| compound | symmetry | theory | result |
|---|---|---|---|
| Ca2YCu | P4mm | r2SCAN | magnetisation 0.051 T; spin polarisation at Fermi level 37 % |
| FeNi4Ir | Cmmm | r2SCAN | magnetisation 1.14 T; spin polarisation at Fermi level -41 % |
| Rb2MnU2S6 | C2/m | r2SCAN+rVV10 | magnetisation 0.34 T; spin polarisation at Fermi level 100 % |
| Zr5Bi3 | P63/mcm | r2SCAN | magnetisation 0.083 T; spin polarisation at Fermi level 20 % |
| Ag2Br3 | C2/m | r2SCAN+rVV10 | magnetisation 0.026 T; spin polarisation at Fermi level -28 % |
| La2Ni3RhP4 | P-4m2 | r2SCAN | magnetisation 0.091 T; spin polarisation at Fermi level 4 % |
| LiV3Cl8 | R-3m | r2SCAN+U+rVV10 | magnetisation 0.36 T; spin polarisation at Fermi level 100 % |
| NaCeBe2H8 | R-3 | r2SCAN | magnetisation 0.099 T |
| Ba7In4 | P-6m2 | r2SCAN | magnetisation 0.008 T; spin polarisation at Fermi level 23 % |
| Ba3PbFe2O9 | P-3m1 | r2SCAN+U | magnetisation 0.46 T; spin polarisation at Fermi level 95 % |
| perovskite-type EuRh3B | - | r2SCAN | magnetisation 0.86 T |
| RuTaO4 | I41md | r2SCAN | magnetisation 0.17 T; spin polarisation at Fermi level -100 % |
| Y4AuTe | Pnma | r2SCAN | magnetisation 0.068 T; spin polarisation at Fermi level -22 % |